Computed values

- CaBe (space group Pmma): DFT (PBEsol) volume of the unit cell 97.91 Å³, number of atoms in the cell 4
- K₂CoPdF₆ (space group P4/mbm): r²SCAN+U volume of the conventional unit cell (20 atoms) 285.6 Å³
- Ca₃AgGa₂ (space group P4/mmm): DFT (r2SCAN) cell volume V (Z = 1) 147.2 Å³, volume per atom 24.53 Å³
- LiNi2Zn5 (space group P4/mmm): DFT (r2SCAN) unit cell volume (8 atoms) 98.80 Å³